{"formula": "ScTi₂O₅ (31-4)", "sg": "C2/c, No. 15", "xc": "r2SCAN", "workfunction [eV]": 4.2}
{"formula": "C36 MgNi2", "sg": "P63/mmc", "case": "(10-10) surface", "xc": "r2SCAN", "workfunction [eV]": 4.1}
{"formula": "Heusler HoPd₂Sn (111)", "case": "terminated by half a plane of Ho, with Pd beneath", "xc": "r2SCAN", "workfunction [eV]": 2.8}
{"formula": "NiPt4", "sg": "I4/m", "case": "(101) surface, ending in half a plane of Ni over Pt", "xc": "r2SCAN", "workfunction [eV]": 5.2}
{"formula": "Ge₂Bi₂Se₅", "case": "substitutional bromine on the selenium site (next to 3 Bi) in a sheet, 20% Br doping", "xc": "vdW-DF3-opt2", "remark": "doubtful", "workfunction [eV]": 4.6}
{"formula": "Nb₂WCN₂ (11-20)", "sg": "P-6m2, No. 187", "case": "7.3 Å thick film", "xc": "HSE06", "workfunction [eV]": 4.4}
{"formula": "PbTe₂ (110)", "sg": "Pa-3, No. 205", "case": "terminated by half a plane of Pb₂Te₂, with Te beneath", "xc": "r2SCAN+rVV10", "workfunction [eV]": 4.4}
{"formula": "LaMgPd (11-20)", "sg": "P-62m, No. 189", "case": "Mg-terminated, with 2 La beneath", "xc": "r2SCAN", "workfunction [eV]": 2.8}
{"formula": "ε-Ag₃Sn (010)", "case": "terminated by half a plane of AgSn, with 2 Ag beneath", "xc": "r2SCAN", "workfunction [eV]": 4.3}
{"formula": "Sc₃Se (001)", "sg": "Cmcm, No. 63", "case": "12.7 Å thick film", "xc": "HSE06", "workfunction [eV]": 3.1}
{"formula": "MoMn", "sg": "Pm-3m", "case": "(211) surface", "xc": "r2SCAN", "workfunction [eV]": 3.8}
{"formula": "BaNiSn₃ (001)", "sg": "I4mm, No. 107", "case": "Ba-terminated, with Sn beneath", "xc": "r2SCAN", "workfunction [eV]": 2.1}
{"formula": "TaSn₂ (0001)", "sg": "P6₄22, No. 181", "case": "7.4 Å thick film", "xc": "HSE06", "workfunction [eV]": 4.3}
{"formula": "Sc6Zn5Si", "sg": "Cmmm", "case": "(010) surface, 14.0 Å film", "xc": "HISS", "workfunction [eV]": 4.1}
{"formula": "TbFeCl", "sg": "R-3m", "case": "(0001) surface", "xc": "r2SCAN", "workfunction [eV]": 4.8}
{"formula": "perovskite NaOsO₃ (100)", "case": "10.7 Å thick film", "xc": "PBEsol", "workfunction [eV]": 5.1}
{"formula": "D022 HfAl₃ (101)", "sg": "I4/mmm, No. 139", "case": "Al-terminated, with Hf beneath", "xc": "r2SCAN", "workfunction [eV]": 4.4}
{"formula": "Sc2Ni3Ge5", "sg": "Cmc21", "case": "(010) surface, no spin", "xc": "r2SCAN", "workfunction [eV]": 4.3}
{"formula": "CsCl-type GdCd (111)", "sg": "Pm-3m, No. 221", "case": "Cd-terminated, with Gd beneath", "xc": "r2SCAN", "workfunction [eV]": 3.8}
{"formula": "NbW₃Mo₈ (010)", "sg": "Cmmm, No. 65", "case": "4.7 Å thick film", "xc": "r2SCAN+SOC", "workfunction [eV]": 4.0}
{"formula": "Cr₂B (310)", "sg": "I4/mcm, No. 140", "case": "spin-paired calculation", "measured": "Cr2B (Fddd): work function = 2.46 eV (extrapolated to 0 K from linear high-temperature dependence)", "xc": "r2SCAN", "workfunction [eV]": 4.7}
{"formula": "NdMgGa", "sg": "P-62m", "case": "(10-10) surface, ending in Mg over NdMgGa", "xc": "r2SCAN", "workfunction [eV]": 3.4}
{"formula": "LaAu₂Si₂ (001)", "sg": "I4/mmm, No. 139", "case": "Si-terminated, with La beneath", "xc": "r2SCAN", "workfunction [eV]": 4.8}
{"formula": "Tb₃Mn₃Ga₂Si (10-10)", "sg": "P-62m, No. 189", "case": "terminated by half a plane of Tb, with Tb, Ga, Mn, TbMnSi and Mn beneath", "xc": "r2SCAN", "workfunction [eV]": 2.8}
{"formula": "LiNi2Sn", "sg": "Fm-3m", "case": "(110) surface, no spin", "xc": "r2SCAN", "workfunction [eV]": 4.2}
{"formula": "Ca₃AuAl₃Si₂ (0001)", "sg": "P-62m, No. 189", "case": "Al₃Si₂-terminated, with Ca₃Au beneath", "xc": "r2SCAN", "workfunction [eV]": 5.0}
{"formula": "LuWO₄ (010)", "sg": "P2/c, No. 13", "case": "5.5 Å thick film", "xc": "PBEsol", "workfunction [eV]": 3.6}
{"formula": "6H-Ba₃CaIr₂O₉ (001)", "sg": "C2/c, No. 15", "case": "BaO₃-terminated, with Ir beneath", "xc": "r2SCAN", "workfunction [eV]": 4.1}
{"formula": "Li₄YAs₂ (10-17)", "sg": "R-3m, No. 166", "xc": "PBEsol", "workfunction [eV]": 3.5}
{"formula": "CuAsO₃ (0001)", "sg": "R-3, No. 148", "case": "terminated by half a plane of As, with 3 O beneath", "xc": "r2SCAN", "workfunction [eV]": 5.2}
{"formula": "Ba₇Al₁₀ (10-11)", "sg": "R-3m, No. 166", "case": "Ba-terminated, with Ba, 2 Al and Al beneath", "xc": "r2SCAN", "workfunction [eV]": 1.9}
{"formula": "Mn₃SbTe₃ (10-10)", "sg": "P6₃/m, No. 176", "case": "Mn-terminated, with Te beneath", "xc": "r2SCAN+rVV10", "workfunction [eV]": 5.2}